{"formula": "(411) CoNi₈ surface", "sg": "I4/mmm", "xc": "r²SCAN+rVV10", "surface energy [J/m2]": 2.8}
{"formula": "Na₃TlPa₂Te₆", "sg": "C2/m", "xc": "r²SCAN+rVV10", "electrons per atom (filled shells, Te 5s)": 1.7, "band centre from the valence band top (filled shells, Te 5s) [eV]": -10.75, "electrons per atom (filled shells, Te 5p)": 4.6, "band centre from the valence band top (filled shells, Te 5p) [eV]": -2.30}
{"formula": "HfVPd₁₀", "sg": "C2/m", "xc": "r2SCAN", "remark": "doubtful", "largest spin moment on one atom [μB]": 0.085, "spin polarisation near the Fermi level [%]": 24.11}
{"formula": "corundum (alumina)", "case": "defect pair of substitutional Ge on the Al site and substitutional N on the O site (Ge_Al–N_O)", "xc": "PBE0", "binding energy (positive if they attract) (Ge_Al(+1) + N_O(+1) → Ge_Al–N_O(+2)) [eV]": -0.06, "binding energy (positive if they attract) (Ge_Al(+1) + N_O(0) → Ge_Al–N_O(+1)) [eV]": 0.40, "binding energy (positive if they attract) (Ge_Al(+1) + N_O(-1) → Ge_Al–N_O(0)) [eV]": 1.37, "binding energy (positive if they attract) (Ge_Al(-1) + N_O(-1) → Ge_Al–N_O(-2)) [eV]": -0.27}